Computed values

Calculations on YSr$_2$ (#166) with PBEsol (remark: doubtful) yield an intraband plasma energy for polarisation parallel to the basal plane of 2.011 eV.